Calculations on amorphous SiC:H (34 at.% Si, 52 at.% C and 14 at.% H, 2.204 g/cm3) with r2SCAN+rVV10 (remark: a learned potential made the glass) yield an isotropic pressure of -3.5 GPa.

Calculations on amorphous C66B34 at 2.006 g/cm³ with r2SCAN+rVV10 (remark: a learned potential made the glass) yield an isotropic pressure of -2.5 GPa.

Calculations on amorphous Si60C27N13 at 2.200 g/cm³ with r2SCAN+rVV10 (remark: a learned potential made the glass) yield an isotropic pressure of -6.4 GPa.